Computed values

Compound & Space group & Case & Theory & Remark & Result \\
\hline
CaYbH2Cl2 & P4mm, No. 99 & at 600 K & r²SCAN & - & median group velocity of heat-carrying phonons along the direction of lowest thermal conductivity 1.4 km/s; median lifetime of heat-carrying phonons along the direction of lowest thermal conductivity 4.2 ps \\
TiSn2O6 & P42/mnm, No. 136 & at 300 K & r²SCAN & - & intragrain lattice thermal conductivity along a for a grain size of 100 nm 10 W/m·K; κL along b in a single 100 nm grain 10 W/m·K; intragrain lattice thermal conductivity along c for a grain size of 100 nm 11 W/m·K \\
MgVO3 & Cmcm, No. 63 & (0 1 0) facet, O-terminated, with MgV beneath & r²SCAN & - & theoretical electronic band gap of the surface 1.57 eV \\
AgPdTi2F11 & C2/m & - & r²SCAN & - & theoretical minimum vertical gap between the valence and conduction bands 1.25 eV \\
PdPt3 & Cmmm, No. 65 & - & r²SCAN & - & palladium 4d density of states at the Fermi energy per eV per palladium atom 1.64; platinum 5d density of states at the Fermi energy per eV per platinum atom 1.64 \\
PuPoO4 & I41/amd & - & HSE & - & theoretical bandgap 2.75 eV \\
Ti2NiPt2CuZn2 & P-4m2 & - & r²SCAN & - & average Bader volume per Ti atom 9.3 Å^3; average Bader volume per Ni atom 13.4 Å^3; average Bader volume per Pt atom 21.4 Å^3; average Bader volume per Cu atom 13.3 Å^3; average Bader volume per Zn atom 11.6 Å^3 \\
KLiCdO2 & C2/m, No. 12 & - & r²SCAN & - & first-neighbor distance r(Li–O) 1.97 angstrom; first-neighbor distance r(Cd–O) 2.16 angstrom; first-neighbor distance r(K–O) 2.84 angstrom \\
Sr2PdLi & P4/mmm, No. 123 & - & vdW-DF2 & - & θD^el 190.2 K \\
Ca5Sb3 contact on 6H-SiC(0001) & - & - & r2SCAN with HSE06 band edges & this method failed its lab check & electron injection barrier 0.81 eV; hole injection barrier 2.10 eV \\
Rb2Np3ZrO12 & R-3m, No. 166 & - & r²SCAN & - & heat of formation -3.00 eV per atom \\
Pnma ZrGe(001) on I-42d AgGaTe2(110) & - & - & r2SCAN+rVV10 & this method failed a lab check: work of separation & work of separation W_sep 1.09 J m-2 \\